crystal, method, interfacial energy σ [J m⁻²]
Au3In/In2AsP (001), DFT (r2SCAN), 0.38
Sc2Pt/GaAs (001), DFT (r2SCAN), -0.27
YIr2/4H-SiC (000-1), DFT (r2SCAN), 1.27
NbAl3/AlN (10-10), DFT (r2SCAN), 2.22
"Ni2Si/Si (001), with Zr segregation", DFT (r2SCAN), 0.96
TaRh3/ZnO (0001), DFT (r2SCAN), 1.09
Ru/ZnS (001), DFT (r2SCAN), 1.91
RhSi/Ga2AsP (110), DFT (r2SCAN), 1.28